Calculated properties

MACE-MPA-0 (machine-learned potential) predicts that InBiO4 (Cmcm) has an average volume per atom of 16.2 Å³ per atom.

r2SCAN gives the 193Ir Mössbauer spectrum of Zr3IrGa3 (Cmcm) an Ir isomer shift δ (vs. Ir metal) of 0.45 mm/s.

r2SCAN gives trigonal RbInHfF6 (P-31c, #163) an energy separation between the two highest valence bands of 0.92 eV.

r2SCAN+U predicts that orthorhombic NiTeO4 (Imma, #74) (T = 300 K) has a phonon frequency below which 50% of the heat is carried for a grain size of 100 nm of 84 cm-1 and a phonon frequency below which 90% of the heat is carried for a grain size of 100 nm of 189 cm-1.

Boltzmann equation in PET-MAD, on a structure that the potential relaxed and DFT didn't gives cubic MgBe3Te4 (P-43m, #215) (temperature: 300) a mean lattice thermal conductivity κL at room temperature (BTE, machine learning potential) of 21.58 W m⁻¹ K⁻¹, a largest eigenvalue of the κl tensor at room temperature (MLIP + BTE) of 21.58 W m⁻¹ K⁻¹, a phonon thermal conductivity κph in the direction where it is lowest, from the Boltzmann equation with an ML potential at room temperature of 21.58 W m⁻¹ K⁻¹, a highest-to-lowest directional ratio of lattice thermal conductivity κl at room temperature obtained by solving the BTE with a machine learning potential (MLP) of 1.00, an isotopically pure mean κL at room temperature (MLIP, BTE) of 24.04 W m⁻¹ K⁻¹ and a mean relative phonon linewidth at room temperature (BTE, machine-learning potential) of 0.78 %.

r2SCAN+U gives Mg3MnO4 (Pmmm) (at 600 K) a lattice thermal conductivity along the a axis of 10 W m⁻¹ K⁻¹, a LTC along the b-axis of 8.2 W m⁻¹ K⁻¹ and a lattice thermal conductivity along [001] of 7.9 W m⁻¹ K⁻¹.

r2SCAN with HSE06 band edges gives manganese at the antimony position in rhombohedral Ba2LaSbO6 (R-3, #148) (growth conditions giving the lowest defect formation energy) a defect formation energy of the -2 charge state for EF at the valence band edge of 6.92 eV and a defect formation energy of the -3 charge state for EF at the valence band edge of 11.51 eV.

r2SCAN predicts that rhombohedral Mg2IrCu3 (R-3m, #166) has a ΔEf of -0.21 eV per atom.